Co₂MnS₄ [No. 227]
functional: r2SCAN
ΔE to next VB (same spin): 0.00 eV

MgZnSnO4 [Imma]
functional: r2SCAN
formation energy per atom: -2.13 eV atom⁻¹

WPd₄Au [No. 47]
functional: r2SCAN
avg. Bader charge (W): 0.98 e
avg. Bader charge (Pd): -0.20 e
avg. Bader charge (Au): -0.17 e

Ba2CuMgV2F14 [C2/c]
functional: r²SCAN+U
magnetic polarization J: 0.13 T

HgInAsSe [R3m], Sn on In's site, in the growth that favours it most
functional: r²SCAN+rVV10 with HSE06 band edges
remark: Its formation energy is below zero at every Fermi level, so either the crystal takes up this defect in bulk, or a competing phase that would limit it isn't listed
midgap formation energy: -0.31 eV

C₁₆H₁₁BrO [No. 7]
functional: r²SCAN+rVV10
m_h* along b: 1.0 m0
hole effective mass along [100]: 8.7 m0

Mg₄In₂Ga₃ [No. 12]
functional: r2SCAN
remark: metallic, and in good metals electrons carry most of the heat
Pugh's ratio B/G: 4.02
longitudinal wave velocity: 3.73 km/s
transverse acoustic velocity: 1.61 km/s
average sound velocity: 1.82 km/s
T_D: 198 K
minimal lattice thermal conductivity (k_min): 0.52 W/m·K

TiPd6Al2 [C2/m]
functional: r2SCAN
worst-axis ρ_0λ: 18.5 ×10⁻¹⁶ Ω m²